Compound & Space group & Method & Result \\
\hline
C12H4Br4O2 & P21/c & r²SCAN+rVV10 & average Bader charge of C 0.15 e; average Bader charge of H 0.14 e; average Bader charge of O -1.17 e; average Bader charge of Br -0.01 e \\
Bi$_2$In$_5$Mg$_{12}$ & C2/m, No. 12 & DFT-r2SCAN & average Bader charge of Mg 1.20 e; average Bader charge of In -2.06 e; average Bader charge of Bi -2.05 e \\
orthorhombic MgKCl$_3$ & - & DFT-r2SCAN & average Bader charge of K 0.88 e; average Bader charge of Mg 1.75 e; average Bader charge of Cl -0.88 e \\
MgRh2Sn & P4/mmm & DFT-r2SCAN & average Bader charge of Mg 1.62 e; average Bader charge of Rh -1.06 e; average Bader charge of Sn 0.51 e \\
Au$_4$Cu$_3$V & Pmma, No. 51 & DFT-r2SCAN & average Bader charge of V 1.23 e; average Bader charge of Cu 0.30 e; average Bader charge of Au -0.53 e \\
UO$_8$I$_2$ & P2$_1$/c, No. 14 & DFT-r2SCAN & average Bader charge of U 3.10 e; average Bader charge of I 2.77 e; average Bader charge of O -1.08 e \\
IrRhY$_4$ & C2/c, No. 15 & DFT-r2SCAN & average Bader charge of Y 1.34 e; average Bader charge of Rh -2.23 e; average Bader charge of Ir -3.11 e \\
PdRh$_2$ScB & P4/mmm, No. 123 & DFT-r2SCAN & average Bader charge of Sc 1.71 e; average Bader charge of Rh -0.61 e; average Bader charge of Pd -0.53 e; average Bader charge of B 0.04 e \\
InPtSr & Pnma, No. 62 & DFT-r2SCAN & average Bader charge of Sr 1.36 e; average Bader charge of Pt -1.58 e; average Bader charge of In 0.22 e \\
AlCsP$_2$Se$_2$S$_5$ & C2, No. 5 & r²SCAN+rVV10 & average Bader charge of Cs 0.85 e; average Bader charge of Al 2.33 e; average Bader charge of P 1.26 e; average Bader charge of Se -0.64 e; average Bader charge of S -0.88 e \\
InNi$_2$Hf$_2$Sb & Pm, No. 6 & DFT-r2SCAN & average Bader charge of Hf 1.58 e; average Bader charge of Ni -1.15 e; average Bader charge of In -0.30 e; average Bader charge of Sb -0.56 e \\
ZnPt$_6$Ca$_2$B & R$\bar{3}$m, No. 166 & DFT-r2SCAN & average Bader charge of Ca 1.45 e; average Bader charge of Pt -0.62 e; average Bader charge of Zn 0.41 e; average Bader charge of B 0.41 e \\
C$_9$H$_3$Co$_2$FO$_6$ & C2/c, No. 15 & r²SCAN+rVV10 & average Bader charge of Co 1.48 e; average Bader charge of H 0.10 e; average Bader charge of C 0.57 e; average Bader charge of O -1.26 e; average Bader charge of F -0.79 e \\
GaCuLaSrO$_5$ & Cm, No. 8 & r²SCAN+U & average Bader charge of Sr 1.61 e; average Bader charge of La 2.16 e; average Bader charge of Cu 1.14 e; average Bader charge of Ga 1.86 e; average Bader charge of O -1.35 e \\
Fe$_4$TmBaO$_7$ & P2$_1$, No. 4 & r²SCAN+U & average Bader charge of Ba 1.58 e; average Bader charge of Tm 2.22 e; average Bader charge of Fe 1.45 e; average Bader charge of O -1.37 e \\
AuCs$_4$I$_2$Br & P2/m, No. 10 & r²SCAN+rVV10 & average Bader charge of Cs 0.81 e; average Bader charge of Au -0.79 e; average Bader charge of I -0.81 e; average Bader charge of Br -0.84 e \\